Computed values

Ta4Mg5O15 (space group P1, no. 1) by r²SCAN -> unit cell volume (Z = 1) 271.2 Å³, volume per atom 11.30 Å³
Zn4B6O12Se (space group I-43m) by r²SCAN -> cell volume V (46 atoms) 451.7 Å³
In2Al3As2Sb3 (space group Imm2) by r²SCAN -> conventional cell volume 577.2 Å³, number of atoms in the cell 20, volume per atom 28.86 Å³
SnSeTe (space group P63mc, no. 186) by PBE+D3(BJ) -> conventional cell volume 163.1 Å³, number of formula units Z 2
GaAuTh (space group P63mc, no. 186) by r²SCAN -> unit-cell volume (Z = 2) 136.7 Å³
Zr2HfCTe (space group Cmcm, no. 63) by r²SCAN -> unit-cell volume (Z = 4) 373.6 Å³, volume per atom 18.68 Å³
Sn3Na2GeTe6 (space group C2/m, no. 12) by r²SCAN -> volume of the unit cell 721.9 Å³, number of formula units Z 2
Sn2Zn4Co4SiGe (space group Imm2, no. 44) by MACE-MPA-0 (machine-learned potential) -> cell volume 377.4 Å³, number of formula units Z 2